DFT results

r2SCAN gives Al3RhRu2 (P4/mmm, #123) a permittivity at 633 nm (ε1) of -1.1 and a permittivity at 633 nm (ε2) of 7.3.